Computed values

According to r2SCAN, with independent particles, orthorhombic Al₄MoW₃B₄ (Pmm2) (gap: HSE06) has a thickness giving an optical density (OD) of 3 at a wavelength of 193 nm of 37 nm, an index of refraction of the film at 193 nm of 2.10 and an optical constant k of the film at 193 nm of 2.83.